DFT results

DFT-r2SCAN predicts that CoZn11Zr (C2/m) has an unscreened plasma frequency of 4.07 eV, a Fermi-surface rms average of v_F of 5.29 ×10⁵ m/s, a figure of merit ρ_0λ of 18.1 ×10⁻¹⁶ Ω m², a ħω_p,min of 3.53 eV, a Drude plasma energy (maximum over directions) of 4.81 eV and a ρ_0λ along the best axis of 14.1 ×10⁻¹⁶ Ω m².
DFT-r2SCAN predicts that BeMgP4Si2(103) (I-4) (remark: may be polar) has an E_surf of 1.05 J/m^2.